Calculated properties

Crystal  Symmetry  Functional  Result
La5Co2Te  I4/mcm  r2SCAN with spin–orbit coupling  magnetic anisotropy constant 0.41 MJ/m³; magnetic anisotropy energy 0.29 meV per magnetic atom
tetragonal MnSnMoO6  #102  r2SCAN with spin–orbit coupling  magnetic anisotropy constant 0.75 MJ/m³; magnetic anisotropy energy 0.23 meV per magnetic atom; magnetic anisotropy field 3.2 T; magnetic hardness parameter 1.67; bound on the energy product 67 kJ/m³; spin magnetisation 0.58 T